CsRhPbH6 [P3m1] | DFT (r2SCAN) | hole effective mass in the ab plane: 2.7 m_e | c-axis hole effective mass: 3.0 m_e
C6H7Br2N [P21/c] | r²SCAN+rVV10 | electron DOS mass m_de: 12 m_e | effective conduction band density of states (300 K): 1.1e+21 per cm³ | spacing of the two lowest CBs: 0.00 eV | m_h: 15 m_e | hole DOS effective mass: 14 m_e | effective density of states at the valence band edge at room temperature: 1.3e+21 per cm³
Bi2NiO6 [P4_2/mnm] | Boltzmann equation in r²SCAN (remark: without scattering by electrons or spins) | κ_L anisotropy (max/min) at room temperature from the r²SCAN phonon BTE: 1.03 | lattice thermal conductivity along the least conductive direction at room temperature (r2SCAN): 9.68 W/(m·K) | mean κ_lat at room temperature obtained by solving the phonon Boltzmann equation with r2SCAN force constants: 9.79 W/(m·K)
AgAu [Pbcm], superlattice period 2 + 2 | DFT (r2SCAN) | Au–neighbour distance averaged over the 12 closest atoms: 2.913 Å